Calculated properties

* CoPO4 [Pnma], at 600 K: r2SCAN+U cubic forces at classical thermal displacements percent of harmonic 19, four phonon percent of heat carrying phonons scattering 10, tunnelling percent of conductivity 15
* CdZnO₂ [#156]: AMSET without the carriers' screening of phonons (r2SCAN's bands fitted to HSE06's, with spin-orbit coupling) mobility of holes at 600 K by AMSET 3 cm²/(V s), peak power factor with holes at 600 K by AMSET 8.3 μW/(cm K²), Seebeck coefficient with 10¹⁹ holes per cm³ at 600 K by AMSET 524 μV/K, peak figure of merit with holes at 600 K for an assumed lattice 0.36, mobility of holes at 600 K by AMSET along the second-best axis 3 cm²/(V s), rate at which polar phonons scatter holes in the pure crystal at 600 K 250.1 per ps
* ZrAl8C7 [R-3m], (0001) surface, ending in Al over C, Al and C: r2SCAN work function 4.1 eV
* K₃YPu₂Te₆ [#12]: r2SCAN+rVV10 hole mass (along b) 24 m_e